Calculations on ZrHf2P (No. 63) with DFT-r2SCAN yield a plasma frequency of 3.24 eV, a rms Fermi velocity of 3.56 ×10⁵ m/s, a resistivity times mean free path of 18.4 ×10⁻¹⁶ Ω m², a lowest plasma frequency of 2.27 eV, a highest plasma frequency of 4.36 eV and a resistivity times mean free path along best axis of 10.8 ×10⁻¹⁶ Ω m². Calculations on Hf2Ti4Ga3C3 (C2/c) with DFT-r2SCAN yield a plasma frequency of 3.38 eV, a rms Fermi velocity of 4.10 ×10⁵ m/s, a resistivity times mean free path of 18.4 ×10⁻¹⁶ Ω m², a lowest plasma frequency of 1.55 eV, a highest plasma frequency of 4.00 eV and a resistivity times mean free path along best axis of 13.5 ×10⁻¹⁶ Ω m². Calculations on Pd6ZrSb (No. 123) with DFT-r2SCAN yield a plasma frequency of 3.36 eV, a rms Fermi velocity of 3.72 ×10⁵ m/s, a resistivity times mean free path of 17.9 ×10⁻¹⁶ Ω m², a lowest plasma frequency of 2.86 eV, a highest plasma frequency of 3.59 eV and a resistivity times mean free path along best axis of 16.1 ×10⁻¹⁶ Ω m². With DFT-r2SCAN, we obtain for RhRuMnNb (No. 216) a plasma frequency of 3.34 eV, a rms Fermi velocity of 5.83 ×10⁵ m/s, a resistivity times mean free path of 27.4 ×10⁻¹⁶ Ω m² and a spin polarisation of current of -2 %.